First-principles data

r2SCAN meta-GGA predicts that Mg3CdO4 (space group Cmmm) has an electron effective mass m* of 0.31 m_e.

r2SCAN meta-GGA predicts that SnHfF6 (space group No. 12) has an electron effective mass m* of 0.93 m_e.

r²SCAN+rVV10 predicts that Rb2IrCl4F2 (space group C2/m) has an electron effective mass m* of 7.30 m_e.

r2SCAN meta-GGA predicts that WBaN3 (space group No. 12) has an electron effective mass m* of 2.80 m_e.